DFT results

crystal, symmetry, functional, volume of the unit cell [Å³], number of atoms in the cell, volume per atom [Å³]
tetragonal Cd2SeSn2Te3, I4/mmm, PET-OMAD-S (machine-learned potential), 442.4, 16, 27.65